Simulation summary

Li₂In₂Te₃Se (C2, no. 5) by r2SCAN+rVV10 -> closest Li–Se contact distance 2.53 Å, closest In–Se contact distance 2.62 Å, closest Li–Te contact distance 2.74 Å
La₂Ni₂Sb (P4/mbm, no. 127) by r2SCAN meta-GGA -> orbital-resolved DOS at E_F for La 5d (eV⁻¹ per La atom) 0.76, orbital-resolved DOS at E_F for La 4f (eV⁻¹ per La atom) 0.096, orbital-resolved DOS at E_F for Ni 3d (eV⁻¹ per Ni atom) 0.52, orbital-resolved DOS at E_F for Sb 5s (eV⁻¹ per Sb atom) 0.014, orbital-resolved DOS at E_F for Sb 5p (eV⁻¹ per Sb atom) 0.31
NaRhZrO₄ (Imma, no. 74), O vacancy (V_{O}), 8h site at (0, 0.05, 0.25) by r2SCAN with HSE06 band edges (remark: further charges may be stable) -> number of unpaired spins in charge state 0 0.00, number of unpaired spins in charge state -1 1, number of unpaired spins in charge state -2 0.00
Sn(101)/TiS₃ monolayer by r2SCAN+rVV10 -> ideal work of separation (unrelaxed) 0.436 J/m^2, vertical distance between the monolayer and the surface 3.031 Å, WF of the contact 4.233 eV, vacuum level shift on adding the 2D layer 0.731 eV
ZrV₂S₂Se₄ (C2/m, no. 12) by BEEF-vdW (remark: doubtful: it includes the strain energy of another functional's geometry) -> formation energy from the elements -0.92 eV atom⁻¹
KTe₂ (C2/c, no. 15) by r2SCAN+rVV10 -> atomic volume 38.0 Å3/atom
ScZr₃ (Pmmn, no. 59) by r2SCAN meta-GGA -> ρλ along the worst axis 23.5 ×10⁻¹⁶ Ω m²
ZnGeAsP (R3m, no. 160), valence-band holes by r2SCAN with spin–orbit coupling (remark: The undoped crystal's own electrons and holes change the coefficient by 10 μV/K or more up to 10²⁰ per cm³ at 300 K, up to 10²⁰ at 600 K and up to 10²⁰ at 900 K, and the second set's often at heavier doping and lower temperature too. Those values, of which some even have their sign reversed, hang on the overlap, and on giving electrons and holes the same relaxation time. r2SCAN can close a real gap. HSE06 gives these bands a gap of 0.04 eV) -> maximum PF/τ at room temperature 7.7 ×10¹⁰ W/(m K² s), maximum PF/τ at 600 K 22 ×10¹⁰ W/(m K² s), maximum PF/τ at 900 K 35 ×10¹⁰ W/(m K² s)
Lu₂Ni₂₁B₆ (Fm3̄m, no. 225) by r2SCAN meta-GGA -> modulus of rigidity 88.1 GPa, Young's modulus (Y) 234 GPa, negative ratio of transverse to axial strain 0.33, volumetric mass density 9.35 g/cc, bulk modulus B 224 GPa, universal anisotropy 0.01
NiPtAs4 (P21/c) by r2SCAN meta-GGA -> modulus of rigidity 87.4 GPa, Young's modulus (Y) 216 GPa, negative ratio of transverse to axial strain 0.24, volumetric mass density 9.00 g/cc, bulk modulus B 136 GPa, universal anisotropy 0.44
germyl chloride (Cmc2₁, no. 36) by r2SCAN+rVV10 -> effective mass of holes in the c direction 0.88 m_0, effective mass of holes in the a direction 1.2 m_0, hole mass along the b-axis 13 m_0
Cs₂CoFeSe₄ (Fddd, no. 70) by r2SCAN+rVV10 -> n(Cs 5p) per atom summed over filled states 6.0, DOS-weighted average of E − E_VBM over occupied Cs 5p states -8.53 eV, n(Co 3d) per atom summed over filled states 7.4, DOS-weighted average of E − E_VBM over occupied Co 3d states -3.27 eV, n(Fe 3d) per atom summed over filled states 6.3, DOS-weighted average of E − E_VBM over occupied Fe 3d states -3.87 eV